{"formula": "SrCaCuSe3", "sg": "Cmcm", "xc": "r²SCAN+rVV10", "ε″ (interband, 0.5 eV)": 18, "ε″ (interband, 0.75 eV)": 17, "ε″ (interband, 1 eV)": 5.2, "ε″ (interband, 1.25 eV)": 1.9, "ε″ (interband, 1.5 eV)": 2.4, "ε″ (interband, 2 eV)": 0.57}
{"formula": "Sr2FeO3Cl", "sg": "P4/nmm", "xc": "r²SCAN+U", "high-frequency edge of the phonon DOS [cm^-1]": 685, "highest long-wavelength LO phonon frequency ωLO [cm^-1]": 680, "average phonon frequency [cm^-1]": 259, "Debye temperature from the mean phonon frequency [K]": 496, "widest phononic band gap [cm^-1]": 32, "ZPVE [meV per atom]": 48.1}
{"formula": "ThRaN2", "sg": "P63/mmc", "xc": "DFT-r2SCAN", "in-plane electron effective mass m*ab [m0]": 0.49, "conduction-band effective mass along c [m0]": 0.35}
{"formula": "fluorite-type platinum dialuminide", "case": "shear strain of +3.38% between the [001] and [110] directions", "xc": "DFT-r2SCAN", "DOS within ~0.2 eV of EF [states/eV per atom]": 0.378, "⟨vF⟩ [10⁵ m/s]": 10.26, "E_strained − E_unstrained [meV per atom]": 3.035, "shear component of the stress tensor [GPa]": 1.609}
{"formula": "ZnCa2Ba", "sg": "Immm", "xc": "DFT-r2SCAN", "cell volume per atom [Å^3/atom]": 38.3}
{"formula": "Sr4Ca5Mg2", "sg": "P2/m", "xc": "DFT-r2SCAN", "average QTAIM charge of Sr [e]": 0.98, "average QTAIM charge of Ca [e]": -0.13, "average QTAIM charge of Mg [e]": -1.61}
{"formula": "AgCuB2F8", "sg": "P-3m1", "xc": "r²SCAN + SOC", "remark": "The undoped crystal's own electrons and holes change the coefficient by 10 μV/K or more up to 10¹⁹ per cm³ at 600 K and up to 10²⁰ at 900 K, and the second set's often at heavier doping and lower temperature too. Those values, of which some even have their sign reversed, hang on the gap, and on giving electrons and holes the same relaxation time. r2SCAN usually makes a gap too narrow. HSE06 gives these bands a gap of 3.28 eV; The holes are so heavy that they may hop rather than move in bands, which the calculation assumes", "900 K conductivity-to-relaxation-time ratio (undoped) [×10¹⁸ per Ω m s]": 0.034}
{"formula": "RuZrI6", "sg": "P31m", "xc": "r²SCAN+rVV10", "shortest Ru–I distance [angstrom]": 2.73, "shortest Zr–I distance [angstrom]": 2.81}
{"formula": "SbSeO", "sg": "I4/mmm", "xc": "DFT-r2SCAN", "ρ_calc [g/cm³]": 6.241, "avg. NN distance rNN [angstrom]": 2.308, "unit-cell edge length a [angstrom]": 3.880, "cell parameter along the c axis [angstrom]": 15.32, "first-shell ⟨d⟩ at the Se site [angstrom]": 2.342}
{"formula": "In2Zn9Ba3", "sg": "Immm", "xc": "DFT-r2SCAN", "Fermi-level DOS projected onto Ba 5d orbitals (per eV per Ba atom)": 0.91, "Fermi-level DOS projected onto Zn 3d orbitals (per eV per Zn atom)": 0.007, "Fermi-level DOS projected onto In 5s orbitals (per eV per In atom)": 0.048, "Fermi-level DOS projected onto In 5p orbitals (per eV per In atom)": 0.39}
{"formula": "In4P6S18", "sg": "P21/c", "case": "geometry: r2SCAN-rVV10", "xc": "DD-RSH-CAM with spin-orbit coupling", "calculated Eg [eV]": 3.04}
{"formula": "amorphous Hf62Al22Si8Zr8 oxide", "xc": "r²SCAN+rVV10", "remark": "a learned potential made the glass", "amorphous limit of thermal conductivity (Cahill–Pohl) at 300 K [W m⁻¹ K⁻¹]": 0.97, "Cahill–Pohl κ_min in the high-temperature limit [W m⁻¹ K⁻¹]": 1.1, "P-wave velocity VP [km s⁻¹]": 5.10, "transverse sound velocity [km s⁻¹]": 2.64}